Computed values

crystal; space group; theory; ΔE_Stokes(Ce³⁺) [eV]
AlYBr6; P-1; r2SCAN+U ΔSCF; 0.61